Calculated properties

DFT (r2SCAN) predicts that Li4RuH5 in I4/m has a mean energy to give off all its H2 of 1.83 eV per molecule and a mass that it can give off as H2 of 3.76 %.